Calculated properties

(100) UNi₂As₂ surface (P4/nmm, no. 129), 6.2-Å-thick slab by MACE-MPA-0 (machine-learned potential) -> surface energy 0.92 J/m²
(10-10) Nb₄AlC₃ MAX phase surface, outermost layer Nb₂AlC₂, subsurface Nb₄C₂ by r2SCAN meta-GGA -> surface energy 2.84 J/m²